Crystal, Space group, Functional, Remark, Mean electron effective mass [electron masses]
rhombohedral RbCuCl2, "R-3m, rhombohedral", r2SCAN+rVV10, -, 0.66
C10H8BrSb3O2, P21/m, HSE06+D3(BJ), doubtful, 1.17
monoclinic K3HBrCl, "P21/m, monoclinic", r2SCAN+rVV10, -, 0.93
tetragonal LaPrO2Br2, "P4mm, tetragonal", r2SCAN+rVV10, -, 0.72
triclinic C27H26O5S, "P1, triclinic", r2SCAN+rVV10, -, 3.10
rhombohedral CsKNb2O6, "R3m, rhombohedral", r2SCAN+D3(BJ)-ATM, -, 1.37
NaInCl2F2, P2/c, DFT-r2SCAN, -, 0.57
trigonal BaAgRhCl6, "P312, trigonal", r2SCAN+rVV10, -, 3.30